Simulation summary

DD-r2SCANH run on rhombohedral LaYO3 (lanthanum yttrium oxide) (R-3, rhombohedral), at 9 GPa finished: calculated smallest direct gap = 6.795 eV